| Crystal | Symmetry | Case | Method | Remark | Result |
|---|---|---|---|---|---|
| Ga$_2$Na$_8$O$_7$ | P2$_1$/c | $\mathrm{Ga_{i}}$ | r2SCAN with HSE06 band edges | - | unpaired electron number in the q = +3 state 0.00; unpaired electron number in the q = +2 state 1; unpaired electron number in the q = +1 state 0.00 |
| V2O5 | Cc | interstitial Li | r2SCAN with HSE06 band edges | further charges may be stable | unpaired electron number in the q = +1 state 0.00; unpaired electron number in the q = 0 state 1 |